Calculations on cubic KLi$_3$F$_4$ [Pm$\bar{3}$m] with optB88-vdW (remark: doubtful: the cell and its end members may not have kept one structure) yield an energy of mixing from LiF and KF in the Fm-3m structure of 310.2 meV/atom.